PET-OMAD-S (machine-learned potential) gives SnAg2BaSe2Te2 (space group Fmm2, No. 42) a volume of the conventional unit cell (32 atoms) of 955.5 Å³ and a volume per atom of 29.86 Å³.

r2SCAN predicts that the Ni-Au-Ag compound Ni2AuAg3 (space group P4/mmm, No. 123) has a cell volume (Z = 1) of 89.96 Å³.

r2SCANh gives the ruthenium germanide Ru2Ge3 (space group P-4c2, No. 116) a unit cell volume (20 atoms) of 301.6 Å³.

r2SCAN-L gives Nb5HfC3N3 (space group P3m1, No. 156) a unit cell volume (Z = 1) of 134.2 Å³.

PET-OMAD-S (machine-learned potential) predicts that the gold boride Au3B2 (space group R-3c, No. 167) has a cell volume V (hexagonal axes) of 402.3 Å³, a number of formula units Z of 6 and a volume per atom of 13.41 Å³.

r2SCAN+rVV10 gives the lithium cadmium aluminum phosphide LiCdAlP2 (space group P-4m2, No. 115) a volume of the unit cell (5 atoms) of 95.20 Å³.

PBEsol gives LaAgAl4Ge2 (space group R-3m) a cell volume V (hexagonal axes, Z = 3) of 493.1 Å³.

PBEsol gives the strontium scandium antimonide SrScSb (space group I4/mmm, No. 139) a unit cell volume of 350.5 Å³, a number of atoms in the cell of 12 and a volume per atom of 29.21 Å³.